Crystal; Symmetry; Method; Remark; Magnetic moment [μB per formula unit]
Sr2BiFeO6; Fm-3m; HSE; not the ground state; 5.0
Ti2SiC MAX phase; -; r²SCAN; -; 0.00
Zn5Ni2La; Immm, orthorhombic; r²SCAN; -; 0.00
Ni2Fe3; Immm, orthorhombic; GGA-PBEsol; -; 8.76
GaTa4C3; P6_3/mmc, hexagonal; GGA-PBEsol; -; 0.00
Cr4Mn3LaO12; Im-3, cubic; r2SCAN+U; -; 0.00
PtMn2N; P6_3/mmc, hexagonal; r²SCAN; -; 0.00
BeCoFeV; F-43m, cubic; r²SCAN; -; 0.00
VMoS3Se; P3m1, trigonal; r2SCAN+D3(BJ); -; 0.93
ThLa2O4Cl2; I4/mmm, tetragonal; r²SCAN; -; 0.00
PoO2 (polonium dioxide); Fm-3m, cubic; r2SCAN0; -; 0.00
Mn2SrP2; P-3m1, trigonal; rev-vdW-DF2; other calculations of this phase find no net moment; 3.49